{"formula": "Ti₂W intermetallic", "sg": "C2/m", "case": "(001) slab", "xc": "r²SCAN", "remark": "on (001), O next to Ti, H to Ti and W", "E_ads(dissociated H₂O, adjacent fragments, r2SCAN) [eV]": -3.48}
{"formula": "Mg₂Ir₃Zn₃ intermetallic", "sg": "Amm2", "xc": "r²SCAN", "a [Å]": 2.866, "lattice parameter b [Å]": 11.84, "c-axis length [Å]": 7.007, "ρ_calc [g/cm3]": 11.47, "average nearest-neighbor distance [Å]": 2.606, "minimum distance between any two atoms [Å]": 2.582}
{"formula": "europium gold silicide EuAu₂Si₂", "sg": "I4/mmm", "xc": "r²SCAN", "magnetic moment [μ_B/atom]": 0.00}
{"formula": "ZrNi₂Cu₃ intermetallic", "sg": "P6/mmm", "case": "same cell size and shape as ZrNi₂Zn₃", "xc": "r²SCAN", "calculated energy band gap [eV]": 0.00}
{"formula": "ReMo₃S₆Te₂", "sg": "Imm2", "xc": "rev-vdW-DF2", "formation energy [eV atom⁻¹]": -0.69}
{"formula": "Ba2HfNbO6", "sg": "Fm-3m", "case": "+1% biaxial strain in the (111) plane", "xc": "r²SCAN", "a [Å]": 8.295, "ρ_calc [g/cm3]": 7.473, "average nearest-neighbor distance [Å]": 2.228, "minimum first-shell distance around O [Å]": 2.052, "longest O–X distance (X = first-shell neighbor) [Å]": 2.096, "lattice strain Δd/d_0 of the (111) planes [%]": -0.793}
{"formula": "CuIn5Se4S4", "sg": "P-42m", "xc": "HSE06 + spin-orbit coupling", "Seebeck coefficient at zero doping and 900 K with 1/τ(E) ∝ DOS(E) [μV K⁻¹]": -686}
{"formula": "Ni₆Si₂P", "sg": "P6̄2m", "xc": "r²SCAN", "average Bader charge of Ni [e]": -0.08, "average Bader charge of Si [e]": 0.43, "average Bader charge of P [e]": -0.41}